DFT results

TiSiC2 [R3m], +1.5% equibiaxial strain in (0001), other strain components zero; DFT (r2SCAN); strain energy per atom: 6.502 meV per atom; average in-plane stress (σxx + σyy)/2 (tensile > 0): 6.556 GPa
zinc-blende AlP [F-43m], +1.2% biaxial strain in the (001) plane; GFN1-xTB (tight binding); strain energy per atom: 1.891 meV per atom; average in-plane stress (σxx + σyy)/2 (tensile > 0): 1.130 GPa